Q: What does r2SCAN+D3(BJ) give for monoclinic ZrSeTe (P21/m)?
A: The cell volume V is 172.4 Å³, the number of formula units Z is 2 and the volume per atom is 28.74 Å³.

Q: What does r2SCAN+rVV10 give for rhombohedral ZnIn2S4 (R3m)?
A: The cell volume V (hexagonal axes, Z = 3) is 476.9 Å³.

Task: estimate the HSE06 result for Mg2GdCu (I4/mmm).
Answer: cell volume V (Z = 2) 170.2 Å³

Task: estimate the SevenNet-l3i5 (machine-learned potential) result for monoclinic Ge3Si3N8 (Pm).
Answer: cell volume V 162.8 Å³ and number of formula units Z 1

Q: What does PBEsol give for monoclinic RuSbAs (P21/c)?
A: The cell volume V (Z = 4) is 224.4 Å³.

Task: estimate the rigid-ion Morse (force field) result for tetragonal SrCu2O2 (I41/amd) (remark: doubtful: it relaxed to a cell whose proportions differ from the given one's by over 8%).
Answer: cell volume V 273.3 Å³ and number of formula units Z 4

Task: estimate the PET-MAD-S 1.6 (machine-learned potential) result for hexagonal MgGa5 (P-6m2) (remark: doubtful: it relaxed to a cell whose proportions differ from the given one's by over 8%).
Answer: cell volume V 112.4 Å³ and number of atoms in the cell 6

Q: What does PBEsol give for monoclinic SrCaPb2TeS3 (Pm)?
A: The cell volume V (8 atoms) is 219.7 Å³.

Q: What does SG4 give for orthorhombic Ag3Zn2Al (Cmmm)?
A: The cell volume V is 184.5 Å³, the number of atoms in the cell is 12 and the volume per atom is 15.38 Å³.

Task: estimate the PBEsol result for monoclinic In2Ga3As5 (C2).
Answer: cell volume V 494.9 Å³ and number of atoms in the cell 20

Task: estimate the r2SCAN result for YbOs2P2 (P21/m).
Answer: cell volume V (Z = 2) 182.0 Å³ and volume per atom 18.20 Å³

Q: What does MACE-MPA-0 (machine-learned potential) give for Cs2AlGaH4 (Pm)?
A: The cell volume V (8 atoms) is 190.2 Å³ and the volume per atom is 23.77 Å³.

Q: What does PET-OMat-S (machine-learned potential) give for HfWO5 (Amm2)?
A: The cell volume V (14 atoms) is 204.1 Å³.

Q: What does r2SCAN give for cubic Cs2KAsF6 (Fm-3m)?
A: The cell volume V (40 atoms) is 784.6 Å³.

Q: What does MACE-MPA-0 (machine-learned potential) give for monoclinic Sr2NiAgAl4 (Pm)?
A: The cell volume V is 178.7 Å³ and the number of formula units Z is 1.

Q: What does r2SCANh give for monoclinic Pb4Zr3TiO12 (Pm)?
A: The cell volume V (20 atoms) is 282.2 Å³.

Q: What does PBE+D3(BJ) give for NbTi2MoS8 (P-6m2)?
A: The cell volume V (Z = 1) is 216.7 Å³ and the volume per atom is 18.06 Å³.

Task: estimate the r2SCAN result for monoclinic CaP4 (P21/c).
Answer: cell volume V 231.8 Å³ and number of formula units Z 2

Q: What does PBE give for hcp Cu (P63/mmc)?
A: The cell volume V (2 atoms) is 23.75 Å³.

Task: estimate the r2SCAN result for hexagonal AlIn2As3 (P6322).
Answer: cell volume V 260.3 Å³ and number of atoms in the cell 12

Task: estimate the HSE06 result for trigonal RbLiTeBr6 (P312).
Answer: cell volume V 337.1 Å³ and number of formula units Z 1

Task: estimate the PET-OMat-S+D3(BJ) (machine-learned potential) result for trigonal Sn2TeS6 (P-31m).
Answer: cell volume V (9 atoms) 208.6 Å³ and volume per atom 23.17 Å³

Task: estimate the r2SCAN result for FePd2 (I4/mmm).
Answer: cell volume V (6 atoms) 84.96 Å³

Task: estimate the PBEsol result for tetragonal VZrCrRu (P4mm).
Answer: cell volume V (4 atoms) 57.97 Å³